compound & symmetry & experimental value & method & result \\
\hline
Ni2 Sc1 Zr1 & Fm$\bar{3}$m, No. 225 & - & PBEsol+DMFT & electronic heat capacity coefficient γ 9.428 mJ/(mol K²) \\
Ga2 Mg1 Ni1 Rh4 & P4/mmm, No. 123 & - & r2SCAN & energy above hull 6 meV/atom; cohesive energy 4.80 eV/atom; states at Fermi level 0.27 per eV per atom; unenhanced Sommerfeld coefficient 5.20 mJ/(mol K²); density 9.81 g/cm³ \\
Mo1 V6 & C2/m, No. 12 & - & r2SCAN & energy above hull 7 meV/atom; cohesive energy 4.86 eV/atom; states at Fermi level 1.23 per eV per atom; unenhanced Sommerfeld coefficient 20.30 mJ/(mol K²); density 6.97 g/cm³ \\
La1 P1 S4 & I4$_{1}$/acd, No. 142 & - & r2SCAN+rVV10 & isochoric heat capacity (50 K) 34.8 J/(mol K); isochoric heat capacity (100 K) 73.8 J/(mol K); isochoric heat capacity (200 K) 112.2 J/(mol K); isochoric heat capacity (298 K) 129.0 J/(mol K); isochoric heat capacity (600 K) 143.4 J/(mol K); isochoric heat capacity (1000 K) 147.6 J/(mol K) \\
Mn3Ge & P63/mmc & Mn3Ge (phase not stated): Sommerfeld coefficient 22.48 mJ/(mol K²) (single crystal, fit over 2-15 K, low-temperature specific heat) & PBEsol+DMFT & electronic heat capacity coefficient γ 76.80 mJ/(mol K²) \\
K2CaRhO4 & P2/m & - & r2SCAN & energy above hull 31 meV/atom; cohesive energy 4.32 eV/atom; states at Fermi level 0.34 per eV per atom; unenhanced Sommerfeld coefficient 6.40 mJ/(mol K²); density 4.25 g/cm³ \\
Al1 Cu2 Pt2 Ti2 Zn1 & P$\bar{4}$m2, No. 115 & - & r2SCAN & energy above hull 14 meV/atom; cohesive energy 4.86 eV/atom; states at Fermi level 0.68 per eV per atom; unenhanced Sommerfeld coefficient 12.72 mJ/(mol K²); density 10.32 g/cm³; formation energy with spin-orbit coupling -0.661 eV/atom \\
Al1 Ir2 Mg2 Ni1 Zr3 & Amm2, No. 38 & - & r2SCAN & energy above hull 39 meV/atom; cohesive energy 5.42 eV/atom; states at Fermi level 0.69 per eV per atom; unenhanced Sommerfeld coefficient 14.58 mJ/(mol K²); density 8.27 g/cm³; formation energy with spin-orbit coupling -0.644 eV/atom \\